Simulation summary

[r²SCAN+rVV10] FSe2 (space group P1): phonon contribution to the Helmholtz free energy (T = 50 K) = 32 meV atom⁻¹, phonon contribution to the Helmholtz free energy (T = 100 K) = 26 meV atom⁻¹, phonon contribution to the Helmholtz free energy (T = 298 K) = -30 meV atom⁻¹, phonon contribution to the Helmholtz free energy (T = 600 K) = -174 meV atom⁻¹, phonon contribution to the Helmholtz free energy (T = 1000 K) = -425 meV atom⁻¹
[DFT (r2SCAN)] Zn5In2S8 (space group I-4m2): phonon contribution to the Helmholtz free energy (T = 50 K) = 38 meV atom⁻¹, phonon contribution to the Helmholtz free energy (T = 100 K) = 34 meV atom⁻¹, phonon contribution to the Helmholtz free energy (T = 200 K) = 17 meV atom⁻¹, phonon contribution to the Helmholtz free energy (T = 298 K) = -10 meV atom⁻¹, phonon contribution to the Helmholtz free energy (T = 600 K) = -135 meV atom⁻¹, phonon contribution to the Helmholtz free energy (T = 1000 K) = -359 meV atom⁻¹
[r²SCAN+rVV10] C8H8Cl2CoN4 (space group I4_122): phonon contribution to the Helmholtz free energy (T = 50 K) = 192 meV atom⁻¹, phonon contribution to the Helmholtz free energy (T = 100 K) = 190 meV atom⁻¹, phonon contribution to the Helmholtz free energy (T = 200 K) = 184 meV atom⁻¹, phonon contribution to the Helmholtz free energy (T = 298 K) = 173 meV atom⁻¹, phonon contribution to the Helmholtz free energy (T = 600 K) = 120 meV atom⁻¹, phonon contribution to the Helmholtz free energy (T = 1000 K) = 10 meV atom⁻¹
[DFT (r2SCAN)] Al5La3S12 (space group Ia-3d): phonon contribution to the Helmholtz free energy (T = 50 K) = 44 meV atom⁻¹, phonon contribution to the Helmholtz free energy (T = 100 K) = 42 meV atom⁻¹, phonon contribution to the Helmholtz free energy (T = 200 K) = 29 meV atom⁻¹, phonon contribution to the Helmholtz free energy (T = 298 K) = 6 meV atom⁻¹, phonon contribution to the Helmholtz free energy (T = 600 K) = -104 meV atom⁻¹, phonon contribution to the Helmholtz free energy (T = 1000 K) = -309 meV atom⁻¹
[DFT (r2SCAN)] STAS (Al3O14Si2Sr3Ta): phonon contribution to the Helmholtz free energy (T = 50 K) = 80 meV atom⁻¹, phonon contribution to the Helmholtz free energy (T = 100 K) = 79 meV atom⁻¹, phonon contribution to the Helmholtz free energy (T = 200 K) = 70 meV atom⁻¹, phonon contribution to the Helmholtz free energy (T = 298 K) = 55 meV atom⁻¹, phonon contribution to the Helmholtz free energy (T = 600 K) = -24 meV atom⁻¹, phonon contribution to the Helmholtz free energy (T = 1000 K) = -182 meV atom⁻¹
[r²SCAN+rVV10] CsLuS2 (space group R-3m): phonon contribution to the Helmholtz free energy (T = 50 K) = 28 meV atom⁻¹, phonon contribution to the Helmholtz free energy (T = 100 K) = 23 meV atom⁻¹, phonon contribution to the Helmholtz free energy (T = 200 K) = 0.0 meV atom⁻¹, phonon contribution to the Helmholtz free energy (T = 298 K) = -33 meV atom⁻¹, phonon contribution to the Helmholtz free energy (T = 600 K) = -178 meV atom⁻¹, phonon contribution to the Helmholtz free energy (T = 1000 K) = -430 meV atom⁻¹
[r²SCAN+U] Li2CrCl4 (space group C2/m): phonon contribution to the Helmholtz free energy (T = 50 K) = 33 meV atom⁻¹, phonon contribution to the Helmholtz free energy (T = 100 K) = 30 meV atom⁻¹, phonon contribution to the Helmholtz free energy (T = 200 K) = 12 meV atom⁻¹, phonon contribution to the Helmholtz free energy (T = 298 K) = -17 meV atom⁻¹, phonon contribution to the Helmholtz free energy (T = 600 K) = -146 meV atom⁻¹, phonon contribution to the Helmholtz free energy (T = 1000 K) = -378 meV atom⁻¹
[DFT (r2SCAN)] BiLuO2 (space group R-3m): phonon contribution to the Helmholtz free energy (T = 50 K) = 44 meV atom⁻¹, phonon contribution to the Helmholtz free energy (T = 100 K) = 39 meV atom⁻¹, phonon contribution to the Helmholtz free energy (T = 200 K) = 22 meV atom⁻¹, phonon contribution to the Helmholtz free energy (T = 298 K) = -5 meV atom⁻¹, phonon contribution to the Helmholtz free energy (T = 600 K) = -128 meV atom⁻¹, phonon contribution to the Helmholtz free energy (T = 1000 K) = -348 meV atom⁻¹
[r²SCAN+rVV10] Tl3NbSe4 (space group I-43m): phonon contribution to the Helmholtz free energy (T = 50 K) = 15 meV atom⁻¹, phonon contribution to the Helmholtz free energy (T = 100 K) = 4 meV atom⁻¹, phonon contribution to the Helmholtz free energy (T = 200 K) = -33 meV atom⁻¹, phonon contribution to the Helmholtz free energy (T = 298 K) = -82 meV atom⁻¹, phonon contribution to the Helmholtz free energy (T = 600 K) = -276 meV atom⁻¹, phonon contribution to the Helmholtz free energy (T = 1000 K) = -592 meV atom⁻¹
[r²SCAN+rVV10] P2Sr4Te (space group Fd-3m): phonon contribution to the Helmholtz free energy (T = 50 K) = 24 meV atom⁻¹, phonon contribution to the Helmholtz free energy (T = 100 K) = 18 meV atom⁻¹, phonon contribution to the Helmholtz free energy (T = 200 K) = -8 meV atom⁻¹, phonon contribution to the Helmholtz free energy (T = 298 K) = -44 meV atom⁻¹, phonon contribution to the Helmholtz free energy (T = 600 K) = -200 meV atom⁻¹, phonon contribution to the Helmholtz free energy (T = 1000 K) = -466 meV atom⁻¹
[DFT (r2SCAN)] AuO6Sc3 (space group P-1): phonon contribution to the Helmholtz free energy (T = 50 K) = 67 meV atom⁻¹, phonon contribution to the Helmholtz free energy (T = 100 K) = 66 meV atom⁻¹, phonon contribution to the Helmholtz free energy (T = 200 K) = 58 meV atom⁻¹, phonon contribution to the Helmholtz free energy (T = 298 K) = 44 meV atom⁻¹, phonon contribution to the Helmholtz free energy (T = 600 K) = -38 meV atom⁻¹, phonon contribution to the Helmholtz free energy (T = 1000 K) = -202 meV atom⁻¹
[DFT (r2SCAN)] Li2NbO6Ta (space group R3): phonon contribution to the Helmholtz free energy (T = 50 K) = 69 meV atom⁻¹, phonon contribution to the Helmholtz free energy (T = 100 K) = 68 meV atom⁻¹, phonon contribution to the Helmholtz free energy (T = 200 K) = 61 meV atom⁻¹, phonon contribution to the Helmholtz free energy (T = 298 K) = 46 meV atom⁻¹, phonon contribution to the Helmholtz free energy (T = 600 K) = -34 meV atom⁻¹, phonon contribution to the Helmholtz free energy (T = 1000 K) = -196 meV atom⁻¹